r2SCAN, harmonic predicts that Al₂MoO₆ in P4₂/mnm, No. 136 has a ratio of the lowest phonon gap's upper edge to its lower (1 if there is no gap) by r2SCAN of 1, a zero-point energy by r2SCAN of 82.9 meV per atom and a vibrational entropy at 298 K by r2SCAN of 120.6 J/(mol K).

r2SCAN, harmonic gives Ti2AgC in P-3m1 a ratio of the lowest phonon gap's upper edge to its lower (1 if there is no gap) by r2SCAN of 1.06, a zero-point energy by r2SCAN of 56.2 meV per atom and a vibrational entropy at 298 K by r2SCAN of 98.4 J/(mol K).

r2SCAN, harmonic predicts that MgSiO₃ post-perovskite in Cmcm, No. 63 has a ratio of the lowest phonon gap's upper edge to its lower (1 if there is no gap) by r2SCAN of 1, a zero-point energy by r2SCAN of 90.9 meV per atom and a vibrational entropy at 298 K by r2SCAN of 56.5 J/(mol K). Experimentally, MgSiO3 (enstatite, Pbca) has a standard entropy of 67.9 J/(mol K) (298 K).

r2SCAN, harmonic gives La₂GdO₃ in Immm, No. 71 a ratio of the lowest phonon gap's upper edge to its lower (1 if there is no gap) by r2SCAN of 1.35, a zero-point energy by r2SCAN of 39.6 meV per atom, a vibrational entropy at 298 K by r2SCAN of 176.4 J/(mol K) and a harmonic heat capacity per volume at 298 K by r2SCAN of 2.303 MJ/(m³·K).

r2SCAN, harmonic gives YScO₃ in Pnma, No. 62 a ratio of the lowest phonon gap's upper edge to its lower (1 if there is no gap) by r2SCAN of 1.05, a zero-point energy by r2SCAN of 63.1 meV per atom and a vibrational entropy at 298 K by r2SCAN of 95.5 J/(mol K).

r2SCAN+rVV10, harmonic predicts that LiGdCuTe₄ in Pmm2, No. 25 has a ratio of the lowest phonon gap's upper edge to its lower (1 if there is no gap) by r2SCAN of 1.07, a zero-point energy by r2SCAN of 23.7 meV per atom, a vibrational entropy at 298 K by r2SCAN of 308.0 J/(mol K) and a harmonic heat capacity per volume at 298 K by r2SCAN of 1.455 MJ/(m³·K).

r2SCAN, harmonic predicts that Ni₄CuBe₈ in R3̄m, No. 166 has a ratio of the lowest phonon gap's upper edge to its lower (1 if there is no gap) by r2SCAN of 1.15, a zero-point energy by r2SCAN of 67.9 meV per atom, a vibrational entropy at 298 K by r2SCAN of 226 J/(mol K) and a harmonic heat capacity per volume at 298 K by r2SCAN of 3.62 MJ/(m³·K).

r2SCAN, harmonic predicts that Ni₄Ga₃Ge in R3, No. 146 has a ratio of the lowest phonon gap's upper edge to its lower (1 if there is no gap) by r2SCAN of 1, a zero-point energy by r2SCAN of 33.2 meV per atom and a vibrational entropy at 298 K by r2SCAN of 248.0 J/(mol K).

r2SCAN+rVV10, harmonic predicts that NaAlTe2 in I4/mcm (element: Na) has a ratio of the lowest phonon gap's upper edge to its lower (1 if there is no gap) by r2SCAN of 1.59, a zero-point energy by r2SCAN of 26.0 meV per atom, a vibrational entropy at 298 K by r2SCAN of 165.2 J/(mol K), a mean frequency of Na's vibrations by r2SCAN of 93 cm⁻¹, a mean force constant of Na by r2SCAN of 13 N/m and a root-mean-square displacement of Na along one axis at 0 K by r2SCAN of 0.0938 Å.

r2SCAN, harmonic gives Fe₃Al₂Si₃ in P1̄, No. 2 a ratio of the lowest phonon gap's upper edge to its lower (1 if there is no gap) by r2SCAN of 1, a zero-point energy by r2SCAN of 58.1 meV per atom and a vibrational entropy at 298 K by r2SCAN of 150.4 J/(mol K).

r2SCAN, harmonic predicts that LaY₂H₆ in I4/mmm, No. 139 has a ratio of the lowest phonon gap's upper edge to its lower (1 if there is no gap) by r2SCAN of 4.16, a zero-point energy by r2SCAN of 128.3 meV per atom and a vibrational entropy at 298 K by r2SCAN of 123.3 J/(mol K).

r2SCAN, harmonic predicts that NaGaSnS4 in I-4 has a ratio of the lowest phonon gap's upper edge to its lower (1 if there is no gap) by r2SCAN of 1.27, a zero-point energy by r2SCAN of 37.4 meV per atom and a vibrational entropy at 298 K by r2SCAN of 230.3 J/(mol K).

r2SCAN, harmonic gives RbNiN₂ in P4/mmm, No. 123 a ratio of the lowest phonon gap's upper edge to its lower (1 if there is no gap) by r2SCAN of 1.54, a zero-point energy by r2SCAN of 69.2 meV per atom and a vibrational entropy at 298 K by r2SCAN of 122.0 J/(mol K).

r2SCAN+rVV10, harmonic predicts that SnAsS in P1̄, No. 2 has a ratio of the lowest phonon gap's upper edge to its lower (1 if there is no gap) by r2SCAN of 1.1, a zero-point energy by r2SCAN of 31.5 meV per atom and a vibrational entropy at 298 K by r2SCAN of 110.1 J/(mol K).

r2SCAN, harmonic predicts that ZrSnO₄ in Pca2₁, No. 29 has a ratio of the lowest phonon gap's upper edge to its lower (1 if there is no gap) by r2SCAN of 1.01, a zero-point energy by r2SCAN of 69.0 meV per atom and a vibrational entropy at 298 K by r2SCAN of 107.4 J/(mol K).

r2SCAN+rVV10, harmonic gives tetradymite-type Sb2Te2Se in R-3m (element: Sb) a ratio of the lowest phonon gap's upper edge to its lower (1 if there is no gap) by r2SCAN of 1, a zero-point energy by r2SCAN of 17.6 meV per atom, a vibrational entropy at 298 K by r2SCAN of 235.0 J/(mol K), a mean frequency of Sb's vibrations by r2SCAN of 92 cm⁻¹, a mean force constant of Sb by r2SCAN of 74 N/m and a root-mean-square displacement of Sb along one axis at 0 K by r2SCAN of 0.0439 Å.

r2SCAN, harmonic predicts that B₄C in Cm, No. 8 has a ratio of the lowest phonon gap's upper edge to its lower (1 if there is no gap) by r2SCAN of 1.06, a zero-point energy by r2SCAN of 139.6 meV per atom and a vibrational entropy at 298 K by r2SCAN of 25.5 J/(mol K). Experimentally, B4C (R-3m) has a standard entropy of 27.09 J/(mol K) (298 K).

r2SCAN+rVV10, harmonic predicts that Sc₄AsTe₃ in P6₃/mmc, No. 194 has a ratio of the lowest phonon gap's upper edge to its lower (1 if there is no gap) by r2SCAN of 1.12, a zero-point energy by r2SCAN of 29.6 meV per atom and a vibrational entropy at 298 K by r2SCAN of 274.4 J/(mol K).

r2SCAN, harmonic predicts that BeHgGe2As4 in I-4 has a ratio of the lowest phonon gap's upper edge to its lower (1 if there is no gap) by r2SCAN of 1.04, a zero-point energy by r2SCAN of 36.9 meV per atom and a vibrational entropy at 298 K by r2SCAN of 260.8 J/(mol K).

r2SCAN, harmonic gives Ca2Ta2O7 in Fd-3m (element: Ca) a ratio of the lowest phonon gap's upper edge to its lower (1 if there is no gap) by r2SCAN of 1.09, a zero-point energy by r2SCAN of 63.3 meV per atom, a vibrational entropy at 298 K by r2SCAN of 232 J/(mol K), a mean frequency of Ca's vibrations by r2SCAN of 181 cm⁻¹, a mean force constant of Ca by r2SCAN of 101 N/m and a root-mean-square displacement of Ca along one axis at 0 K by r2SCAN of 0.0535 Å.

r2SCAN, harmonic gives ordered Cu₂Te₂.₅S₀.₅ in Pmmn, No. 59 (element: Cu) a ratio of the lowest phonon gap's upper edge to its lower (1 if there is no gap) by r2SCAN of 1.33, a zero-point energy by r2SCAN of 21.6 meV per atom, a vibrational entropy at 298 K by r2SCAN of 219.5 J/(mol K), a mean frequency of Cu's vibrations by r2SCAN of 114 cm⁻¹, a mean force constant of Cu by r2SCAN of 59 N/m and a root-mean-square displacement of Cu along one axis at 0 K by r2SCAN of 0.0552 Å.

r2SCAN+rVV10, harmonic gives ZrSnTe₄ in P2/m, No. 10 a ratio of the lowest phonon gap's upper edge to its lower (1 if there is no gap) by r2SCAN of 1, a zero-point energy by r2SCAN of 18.5 meV per atom, a vibrational entropy at 298 K by r2SCAN of 282.0 J/(mol K) and a harmonic heat capacity per volume at 298 K by r2SCAN of 1.252 MJ/(m³·K).

r2SCAN, harmonic predicts that CaMgMo₂N₄ in P3̄m1, No. 164 has a ratio of the lowest phonon gap's upper edge to its lower (1 if there is no gap) by r2SCAN of 1.12, a zero-point energy by r2SCAN of 80.6 meV per atom and a vibrational entropy at 298 K by r2SCAN of 107.2 J/(mol K).

r2SCAN, harmonic predicts that LaGaTe2 in Cmcm has a ratio of the lowest phonon gap's upper edge to its lower (1 if there is no gap) by r2SCAN of 1, a zero-point energy by r2SCAN of 20.1 meV per atom and a vibrational entropy at 298 K by r2SCAN of 177.2 J/(mol K).

r2SCAN, harmonic gives Heusler Co₂FeGe a ratio of the lowest phonon gap's upper edge to its lower (1 if there is no gap) by r2SCAN of 1, a zero-point energy by r2SCAN of 39.2 meV per atom and a vibrational entropy at 298 K by r2SCAN of 106.4 J/(mol K).

r2SCAN, harmonic gives Ta₂Te₂S in P2₁/m, No. 11 a ratio of the lowest phonon gap's upper edge to its lower (1 if there is no gap) by r2SCAN of 1.26, a zero-point energy by r2SCAN of 30.0 meV per atom and a vibrational entropy at 298 K by r2SCAN of 179.5 J/(mol K).

r2SCAN, harmonic gives K2ZnSiTe4 in I-42m a ratio of the lowest phonon gap's upper edge to its lower (1 if there is no gap) by r2SCAN of 1.13, a zero-point energy by r2SCAN of 23.5 meV per atom and a vibrational entropy at 298 K by r2SCAN of 344.8 J/(mol K).

r2SCAN+rVV10, harmonic gives BeTe in Pnma, No. 62 a ratio of the lowest phonon gap's upper edge to its lower (1 if there is no gap) by r2SCAN of 2.06, a zero-point energy by r2SCAN of 50.6 meV per atom and a vibrational entropy at 298 K by r2SCAN of 55.0 J/(mol K).

r2SCAN, harmonic predicts that MnP-type PdGe in Pnma, No. 62 (element: Pd) has a ratio of the lowest phonon gap's upper edge to its lower (1 if there is no gap) by r2SCAN of 1, a zero-point energy by r2SCAN of 27.1 meV per atom, a vibrational entropy at 298 K by r2SCAN of 72.4 J/(mol K), a mean frequency of Pd's vibrations by r2SCAN of 129 cm⁻¹, a mean force constant of Pd by r2SCAN of 118 N/m and a root-mean-square displacement of Pd along one axis at 0 K by r2SCAN of 0.0379 Å.

r2SCAN, harmonic predicts that Na₂MgGeTe₄ in I4̄2m, No. 121 has a ratio of the lowest phonon gap's upper edge to its lower (1 if there is no gap) by r2SCAN of 1.3, a zero-point energy by r2SCAN of 21.2 meV per atom and a vibrational entropy at 298 K by r2SCAN of 363.2 J/(mol K).

r2SCAN, harmonic predicts that ZnGa₂₆N₂₇ in F4̄3m, No. 216 (element: N) has a ratio of the lowest phonon gap's upper edge to its lower (1 if there is no gap) by r2SCAN of 1.5, a zero-point energy by r2SCAN of 77.2 meV per atom, a vibrational entropy at 298 K by r2SCAN of 880 J/(mol K), a mean frequency of N's vibrations by r2SCAN of 592 cm⁻¹, a mean force constant of N by r2SCAN of 302 N/m and a root-mean-square displacement of N along one axis at 0 K by r2SCAN of 0.0485 Å.

r2SCAN, harmonic gives SrO₂ in P1, No. 1 a ratio of the lowest phonon gap's upper edge to its lower (1 if there is no gap) by r2SCAN of 1.28, a zero-point energy by r2SCAN of 54.1 meV per atom and a vibrational entropy at 298 K by r2SCAN of 77.4 J/(mol K). Experimentally, SrO2 (I4/mmm) has a standard entropy of 59 J/(mol K) (298 K).